{"formula": "Sr₃AlN₃", "sg": "P2₁/c, #14", "case": "(100) surface, top layer 2 Sr, then N", "xc": "r2SCAN", "remark": "The ionisation energy lies outside the usual range, so it may be wrong", "surface energy [J/m²]": 0.70}
{"formula": "TmCoC₂", "sg": "Amm2, #38", "xc": "r2SCAN", "states at the Fermi level [per eV per atom]": 0.36}
{"formula": "lithium aluminum telluride", "sg": "I4/mcm, #140", "xc": "evGW@r2SCAN", "calculated band gap [eV]": 2.27}
{"formula": "Ge–Hf₀.₉Y₀.₁O₁.₉₅ interface", "xc": "dielectric-dependent PBE0", "remark": "a learned potential made the glass; this method failed its lab check", "calculated insulator gap [eV]": 6.165}
{"formula": "Co4Al3Ge", "sg": "P4/mmm", "case": "-3% biaxial strain in the (001) plane, other dimensions held", "xc": "MACE-MPA-0 (machine-learned potential)", "lowest optical phonon at the zone centre (negative if imaginary) [cm⁻¹]": 125.6}
{"formula": "Ag₃Sc(AsO₄)₂", "sg": "C2/m, #12", "xc": "r2SCAN", "electron mass (at 11° from c) [m_e]": 0.35, "electron mass (at 11° from the normal to the bc plane) [m_e]": 0.38, "electron mass (along b) [m_e]": 0.49}
{"formula": "Ba3Sc2Cr2As2O5", "sg": "I4/mmm", "xc": "r2SCAN", "resistivity times mean free path along worst axis [×10⁻¹⁶ Ω m²]": 419}
{"formula": "La4Ru4Si3Ge", "sg": "I4mm", "case": "at 1.5 GPa", "xc": "r2SCAN", "lowest optical phonon at the zone centre (negative if imaginary) [cm⁻¹]": 84.88}